Computed values

crystal	space group	system	functional	median mean free path (MFP) of heat-conducting phonons [nm]	median group velocity v_g of the heat carriers [km s⁻¹]	median relaxation time τ of the heat carriers [ps]
KPrSiSe4	P2_1	300 K	r²SCAN+rVV10	14	1.6	7.4
O'-form phosphoric anhydride	-	300 K	r²SCAN+rVV10	18	3.4	5.9